First-principles data

Calculations on Mn3FeAl4 (P4/mmm) (+3% biaxial strain in the (110) plane) with v2-sregTM yield a magnetic moment of 0.9 μB per atom. With r²SCANh, we obtain for Li16Ta15NbO48 (No. 8) a magnetic moment of 0.0 μB per atom. Calculations on technetium trichloride (No. 12) with r²SCAN+rVV10 yield a magnetic moment of 0.0 μB per atom. Calculations on Ce2Ir3Si5 (No. 72) with r²SCAN yield a magnetic moment of 0.0 μB per atom. With vdW-DF-cx, we obtain for Ba2Mn2Ni2SbAs3 (No. 5) a magnetic moment of 0.6 μB per atom. With r²SCAN, we obtain for Cu4HfTe4 (No. 215) a magnetic moment of 0.0 μB per atom. Calculations on Mn2Co2Ni5 (No. 12) with PBEsol yield a magnetic moment of 1.2 μB per atom. With r²SCAN, we obtain for NpPS4 (I41/acd) a magnetic moment of 0.0 μB per atom. With r²SCAN+rVV10, we obtain for Na2SrPuBr8 (P2/m) a magnetic moment of 0.0 μB per atom. Calculations on NbFeIrZn (No. 216) with r²SCAN yield a magnetic moment of 0.0 μB per atom. Calculations on EuMgPb2 (No. 123) with r²SCAN yield a magnetic moment of 0.0 μB per atom. Calculations on VRhCoPd (No. 47) with LDA yield a magnetic moment of 0.1 μB per atom.